Os2KO6 in P6_3/mmc
functional: DFT-PBE
magnetic moment: 0.00 μB/formula unit

YN3H6 in P6_3
functional: r2SCAN+D3
magnetic moment: 0.00 μB/formula unit

Pt6Cu3SiB3S14 in P222_1
functional: DFT-PBEsol
magnetic moment: 0.00 μB/formula unit

ZnTl2SiTe4 in I-42m
functional: r2SCAN+rVV10
magnetic moment: 0.00 μB/formula unit

Cd14Mg2TeS15 in P4/mmm
functional: DFT (r2SCAN)
magnetic moment: 0.00 μB/formula unit

SrLa2O4 in Fd-3m
functional: DFT (r2SCAN)
magnetic moment: 0.00 μB/formula unit

PbCdK2 in Cmcm
functional: r2SCAN+rVV10
magnetic moment: 0.00 μB/formula unit

Th2KSe4S2 in Immm
functional: r2SCAN+rVV10
magnetic moment: 0.00 μB/formula unit